{"formula": "RbMgAsBr5Cl", "sg": "P1", "xc": "r²SCAN+SOC", "cell volume V (Z = 1) [Å³]": 308.4}
{"formula": "3R-tungsten diselenide", "xc": "rVV10", "cell volume V (hexagonal axes) [Å³]": 192.4, "number of atoms in the cell": 9}
{"formula": "C24H22N2O4", "sg": "P-1", "xc": "PET-OMat-S+D3(BJ) (machine-learned potential)", "cell volume V (Z = 1) [Å³]": 464.4, "volume per atom [Å³]": 8.930}
{"formula": "Zr7Ni8AlAs8", "sg": "Pm", "xc": "DFT (r2SCAN)", "cell volume V [Å³]": 367.0, "number of atoms in the cell": 24}
{"formula": "BeZnHg3Te5 (beryllium zinc mercury telluride)", "sg": "Pm", "xc": "DFT (PBEsol)", "cell volume V [Å³]": 613.2, "number of formula units Z": 2, "volume per atom [Å³]": 30.66}
{"formula": "Hf5Zr3N2", "sg": "Ibam", "xc": "DFT (r2SCAN)", "cell volume V [Å³]": 742.4, "number of atoms in the cell": 40}
{"formula": "paraguanajuatite (bismuth(III) selenide)", "xc": "HSE06+D3", "cell volume V (hexagonal axes, Z = 3) [Å³]": 417.9, "volume per atom [Å³]": 27.86}
{"formula": "MnPSe4", "sg": "P-1", "xc": "r²SCAN+rVV10", "cell volume V (6 atoms) [Å³]": 127.7}
{"formula": "intermetallic Pd12AuIn3", "sg": "P4/mmm", "xc": "PET-OMat-S (machine-learned potential)", "cell volume V (16 atoms) [Å³]": 260.8}
{"formula": "MoWGe2Si2", "sg": "I41md", "xc": "DFT (PBEsol)", "cell volume V (24 atoms) [Å³]": 338.1, "volume per atom [Å³]": 14.09}
{"formula": "Ga4AlAs5", "sg": "I-4m2", "xc": "MACE-MPA-0+D3(BJ) (machine-learned potential)", "cell volume V [Å³]": 456.7, "number of atoms in the cell": 20}
{"formula": "CaBeGe (calcium beryllium germanide)", "sg": "F-43m", "xc": "PET-OMat-S (machine-learned potential)", "cell volume V [Å³]": 253.9, "number of formula units Z": 4}
{"formula": "Li2ScHfN3", "sg": "R3m", "xc": "DFT (r2SCAN)", "cell volume V (hexagonal axes, 21 atoms) [Å³]": 217.8, "volume per atom [Å³]": 10.37}
{"formula": "intermetallic PtNi2Co3", "sg": "P4/mmm", "xc": "DFT (r2SCAN)", "cell volume V (Z = 1) [Å³]": 69.95, "volume per atom [Å³]": 11.66}
{"formula": "MgHg2Zn3S6 (magnesium mercury zinc sulfide)", "sg": "P3m1", "xc": "r²SCAN+D4", "cell volume V [Å³]": 262.3, "number of formula units Z": 1}
{"formula": "intermetallic ZrAgZn2", "sg": "F-43m", "xc": "MACE-MPA-0 (machine-learned potential)", "cell volume V [Å³]": 276.1, "number of formula units Z": 4}
{"formula": "Y3GeC", "sg": "Pm-3m", "xc": "PET-OMat-S (machine-learned potential)", "cell volume V (5 atoms) [Å³]": 111.6}
{"formula": "Nb2Co2GaSb (niobium cobalt gallium antimonide)", "sg": "I-42d", "xc": "MACE-MPA-0 (machine-learned potential)", "cell volume V [Å³]": 401.4, "number of atoms in the cell": 24}
{"formula": "TaW2N3 (tantalum tungsten nitride)", "sg": "P-62m", "xc": "DFT (r2SCAN)", "cell volume V (6 atoms) [Å³]": 62.22, "volume per atom [Å³]": 10.37}
{"formula": "CaFeIn3O4 (calcium iron indium oxide)", "sg": "C2/m", "xc": "DFT (r2SCAN)", "cell volume V [Å³]": 1038, "number of atoms in the cell": 72}
{"formula": "Zn5S3TeSe", "sg": "P1", "xc": "SOGGA11", "cell volume V [Å³]": 225.0, "number of formula units Z": 1}
{"formula": "WC-type NbN", "sg": "P-6m2", "xc": "DFT (PBEsol)", "cell volume V [Å³]": 21.30, "number of atoms in the cell": 2}
{"formula": "HfZrSO", "sg": "P3m1", "xc": "DFT (PBEsol)", "cell volume V [Å³]": 57.21, "number of formula units Z": 1, "volume per atom [Å³]": 14.30}
{"formula": "SrZnSnF6 (strontium zinc tin fluoride)", "sg": "P312", "xc": "DFT (r2SCAN)", "cell volume V (9 atoms) [Å³]": 145.3}
{"formula": "HfTa2MoC3 (hafnium tantalum molybdenum carbide)", "sg": "R3m", "xc": "SevenNet-l3i5 (machine-learned potential)", "cell volume V (hexagonal axes, 21 atoms) [Å³]": 267.3, "volume per atom [Å³]": 12.73}
{"formula": "Ge3P4", "sg": "P-43m", "xc": "DFT (r2SCAN)", "cell volume V (Z = 1) [Å³]": 142.7}
{"formula": "ordered Hf0.4Zr0.4Ti0.2N", "sg": "R-3m", "xc": "DFT (PBEsol)", "cell volume V (hexagonal axes) [Å³]": 334.6, "number of atoms in the cell": 30, "volume per atom [Å³]": 11.15}
{"formula": "Ce4B3C4", "sg": "P2/m", "xc": "r²SCAN+rVV10", "cell volume V (11 atoms) [Å³]": 157.0}
{"formula": "B19 MoPt", "xc": "DFT (PBEsol)", "cell volume V (4 atoms) [Å³]": 59.52}
{"formula": "CaHF", "sg": "F-43m", "xc": "PET-MAD-S 1.6 (machine-learned potential)", "cell volume V (Z = 4) [Å³]": 159.3}
{"formula": "K3TlAc4Se8 (potassium thallium actinium selenide)", "sg": "C2/m", "xc": "r²SCAN+rVV10", "cell volume V (32 atoms) [Å³]": 1085}
{"formula": "Sc7Ti2TaN10 (scandium titanium tantalum nitride)", "sg": "C2/m", "xc": "DFT (r2SCAN)", "cell volume V (40 atoms) [Å³]": 431.2}